SrBe2N2 (I4/mcm), C substitutional on N / r2SCAN with HSE06 band edges / (+/0) thermodynamic transition level above the valence band edge: 0.76 eV / (+/0) thermodynamic transition level below the conduction band edge: 2.31 eV / (0/-) thermodynamic transition level above the valence band edge: 1.98 eV / (0/-) thermodynamic transition level below the conduction band edge: 1.08 eV
monoclinic HfO2 (P21/c), S on O's site next to a vacancy of Hf / PBE0 (remark: S_O–v_Hf can rearrange into a lower defect) / (2-/4-) thermodynamic transition level above the valence band edge: 3.83 eV
Ba2Si3O8 (P21), Al on Si's site, site 2a at 0.47 0.53 0.81 / r2SCAN with HSE06 band edges / (0/-) thermodynamic transition level above the valence band edge: 1.23 eV / (0/-) thermodynamic transition level below the conduction band edge: 5.06 eV
SrAs2O6 (P-31m), As vacancy / HSE06 / (3-/4-) thermodynamic transition level above the valence band edge: 4.89 eV / (3-/4-) thermodynamic transition level below the conduction band edge: 0.71 eV / (4-/5-) thermodynamic transition level above the valence band edge: 5.03 eV / (4-/5-) thermodynamic transition level below the conduction band edge: 0.56 eV
AgBi2InS5 (Cmc21), F substitutional on S, site at 0 0.43 0.93, multiplicity 4, Wyckoff letter a / HSE06 (remark: further charges may be stable) / (+/-) thermodynamic transition level above the valence band edge: 1.52 eV / (+/-) thermodynamic transition level below the conduction band edge: 0.34 eV
monoclinic Cu2SiS3 (Cc), antisite Cu on the Si sublattice / HSE06 (remark: further charges may be stable) / (-/2-) thermodynamic transition level above the valence band edge: 1.02 eV / (-/2-) thermodynamic transition level below the conduction band edge: 1.44 eV / (2-/3-) thermodynamic transition level above the valence band edge: 1.95 eV / (2-/3-) thermodynamic transition level below the conduction band edge: 0.51 eV
BaSiO3 (R-3m), interstitial H / HSE06 / (+/-) thermodynamic transition level above the valence band edge: 3.10 eV / (+/-) thermodynamic transition level below the conduction band edge: 2.21 eV
NaLuS2 (R-3m), Ni substitutional on Lu / r2SCAN with HSE06 band edges / (+/0) thermodynamic transition level above the valence band edge: 0.70 eV / (+/0) thermodynamic transition level below the conduction band edge: 2.58 eV / (0/-) thermodynamic transition level above the valence band edge: 0.95 eV / (0/-) thermodynamic transition level below the conduction band edge: 2.33 eV / (-/2-) thermodynamic transition level above the valence band edge: 2.95 eV / (-/2-) thermodynamic transition level below the conduction band edge: 0.32 eV
Rb2Cu2TiS4 (P42/mcm), Er substitutional on Cu / HSE06 (remark: 4f levels left out) / (2+/0) thermodynamic transition level above the valence band edge: 1.24 eV / (2+/0) thermodynamic transition level below the conduction band edge: 1.40 eV
OsTe2 (Pnnm), interstitial H / r2SCAN with HSE06 band edges / (+/0) thermodynamic transition level above the valence band edge: 1.11 eV / (+/0) thermodynamic transition level below the conduction band edge: 0.01 eV
Ba3ZnNb2O9 (P-3m1), W substitutional on Nb / r2SCAN with HSE06 band edges (remark: further charges may be stable) / (+/0) thermodynamic transition level above the valence band edge: 3.64 eV / (+/0) thermodynamic transition level below the conduction band edge: 0.71 eV
sulvanite-type Cu3VSe4, native Cu interstitial / r2SCAN with HSE06 band edges / (+/0) thermodynamic transition level above the valence band edge: 1.09 eV / (+/0) thermodynamic transition level below the conduction band edge: 0.64 eV / (0/-) thermodynamic transition level above the valence band edge: 1.36 eV / (0/-) thermodynamic transition level below the conduction band edge: 0.37 eV
cubic ZnS, Sb substitutional on S / r2SCAN with HSE06 band edges / (2+/+) thermodynamic transition level above the valence band edge: 0.28 eV / (2+/+) thermodynamic transition level below the conduction band edge: 3.09 eV / (0/-) thermodynamic transition level above the valence band edge: 1.64 eV / (0/-) thermodynamic transition level below the conduction band edge: 1.73 eV
LaSbS2Br2 (P21/c), Sn substitutional on Sb, Wyckoff position 4e at (0.23, 0.66, 0.95) / HSE06 / (+/-) thermodynamic transition level above the valence band edge: 1.05 eV / (+/-) thermodynamic transition level below the conduction band edge: 1.93 eV
moissanite-6H (SiC), P substitutional on Si, Wyckoff site 2b, x = 1/3, y = 2/3, z = 0.83 / HSE06 (remark: further charges may be stable) / (+/0) thermodynamic transition level above the valence band edge: 2.83 eV / (+/0) thermodynamic transition level below the conduction band edge: 0.08 eV [observed: SiC (6H, P63mc): defect level below the conduction band = 0.11 eV (for P, donor, quasicubic (k1, k2) sites unresolved, P-implanted and annealed layer, electrical measurements), defect level below the conduction band = 130 meV, or 0.13 eV (for P, donor, cubic Si site)]
Cu2GaAlSe4 (I-42m), Si substitutional on Al / r2SCAN with HSE06 band edges / (+/0) thermodynamic transition level above the valence band edge: 1.35 eV / (+/0) thermodynamic transition level below the conduction band edge: 0.02 eV
Li4GeO4 (Cmcm), O vacancy, site (0, 0.2, 0.51), multiplicity 8, Wyckoff letter f / r2SCAN with HSE06 band edges (remark: further charges may be stable) / (2+/+) thermodynamic transition level above the valence band edge: 2.05 eV / (2+/+) thermodynamic transition level below the conduction band edge: 4.14 eV / (+/0) thermodynamic transition level above the valence band edge: 2.52 eV / (+/0) thermodynamic transition level below the conduction band edge: 3.67 eV
cubic Y2O3, Al substitutional on Y paired with an Al substitutional on Y / r²SCAN (remark: the host may rearrange around Al_Y–Al_Y(+2)) / (2+/+) thermodynamic transition level above the valence band edge: 0.11 eV
MgIn2S4 (Fd-3m), native In interstitial / HSE06 (remark: further charges may be stable) / (3+/2+) thermodynamic transition level above the valence band edge: 1.44 eV / (3+/2+) thermodynamic transition level below the conduction band edge: 1.31 eV / (2+/+) thermodynamic transition level above the valence band edge: 1.55 eV / (2+/+) thermodynamic transition level below the conduction band edge: 1.20 eV / (+/0) thermodynamic transition level above the valence band edge: 2.70 eV / (+/0) thermodynamic transition level below the conduction band edge: 0.05 eV
niocalite Ca7NbSi4O17F, F vacancy / r2SCAN with HSE06 band edges / (+/0) thermodynamic transition level above the valence band edge: 4.50 eV / (+/0) thermodynamic transition level below the conduction band edge: 1.08 eV
AgCu3O2 (R-3m), Cl substitutional on O / HSE06 (remark: further charges may be stable) / (+/0) thermodynamic transition level above the valence band edge: 1.10 eV / (+/0) thermodynamic transition level below the conduction band edge: 0.85 eV
RbNbO3 (P4mm), interstitial O / HSE06 (remark: further charges may be stable) / (0/2-) thermodynamic transition level above the valence band edge: 2.00 eV / (0/2-) thermodynamic transition level below the conduction band edge: 1.06 eV
gurimite (Ba3V2O8), Mo substitutional on vanadium / HSE06 / (+/0) thermodynamic transition level above the valence band edge: 4.36 eV / (+/0) thermodynamic transition level below the conduction band edge: 1.02 eV
MgO (Fm-3m), Al on Mg's site next to B on Mg's site / r²SCAN (remark: Al_Mg–B_Mg can rearrange into a lower defect) / (2+/+) thermodynamic transition level above the valence band edge: 4.48 eV
β-MgMoO4 (C2/m), F substitutional on O, 8j, frac. coords. 0.14 0.36 0.61 / r2SCAN with HSE06 band edges (remark: further charges may be stable) / (+/0) thermodynamic transition level above the valence band edge: 3.51 eV / (+/0) thermodynamic transition level below the conduction band edge: 1.68 eV
Bi6Ti3TeO18 (P1), N on O's site, site 1a at 0.39 0.36 0.41 / HSE06 / (+/0) thermodynamic transition level above the valence band edge: 1.21 eV / (+/0) thermodynamic transition level below the conduction band edge: 2.54 eV / (0/-) thermodynamic transition level above the valence band edge: 1.48 eV / (0/-) thermodynamic transition level below the conduction band edge: 2.27 eV
CuPt-ordered Ga0.5Al0.5As (R3m), C substitutional on As, site at 0 0 0.12, multiplicity 3, Wyckoff letter a / r2SCAN with HSE06 band edges / (0/-) thermodynamic transition level above the valence band edge: 0.04 eV / (0/-) thermodynamic transition level below the conduction band edge: 1.67 eV
LaCuTeS (P21/c), F on Te's site / HSE06 / (+/0) thermodynamic transition level above the valence band edge: 1.05 eV / (+/0) thermodynamic transition level below the conduction band edge: 0.01 eV
CaTiTeO6 (P312), O vacancy / r2SCAN with HSE06 band edges (remark: further charges may be stable) / (2+/0) thermodynamic transition level above the valence band edge: 2.20 eV / (2+/0) thermodynamic transition level below the conduction band edge: 2.10 eV
coesite (SiO2), S substitutional on O, site (0.21, 0.46, 0.98), multiplicity 8, Wyckoff letter f / HSE06 / (2+/+) thermodynamic transition level above the valence band edge: 0.60 eV / (2+/+) thermodynamic transition level below the conduction band edge: 7.11 eV / (+/0) thermodynamic transition level above the valence band edge: 1.56 eV / (+/0) thermodynamic transition level below the conduction band edge: 6.15 eV
CaAl2Te4 (P4/nbm), antisite Ca on the Al sublattice, crystallographic site 2d, (x, y, z) = (0.75, 0.25, 0.5) / r2SCAN+rVV10 with HSE06 band edges (remark: further charges may be stable) / (0/-) thermodynamic transition level above the valence band edge: 0.27 eV / (0/-) thermodynamic transition level below the conduction band edge: 1.71 eV
tetragonal rutile SnO2, C substitutional on O / r²SCAN / (2+/-) thermodynamic transition level above the valence band edge: 1.53 eV